Calculated properties

formula  theory  remark  Kubo-Greenwood resistivity at 300 K [μΩ cm]
W–N glass (62 at.% W and 38 at.% N)  r²SCAN  a learned potential made the glass  239
glassy Ni–W–B (50 at.% Ni, 38 at.% W and 12 at.% B)  r²SCAN  a learned potential made the glass  145
zirconium-tantalum-nitrogen glass (50 at.% Zr, 10 at.% Ta and 40 at.% N)  r²SCAN  a learned potential made the glass; some cells are partly ordered  291
glassy Zr–Ir–Cu–Ta (36 at.% Zr, 26 at.% Ir, 21 at.% Cu and 17 at.% Ta)  r²SCAN  a learned potential made the glass  175
glassy Ni–Pt–P (44 at.% Ni, 31 at.% Pt and 25 at.% P)  r²SCAN  a learned potential made the glass  141